Simulation summary

DFT (PBE) gives LiYPtGe in F-43m a volume of the unit cell (Z = 4) of 301.4 Å³ and a volume per atom of 18.84 Å³.
DFT-LDA gives rock salt NiO (remark: doubtful) a volume of the unit cell (Z = 4) of 66.35 Å³ and a volume per atom of 8.294 Å³.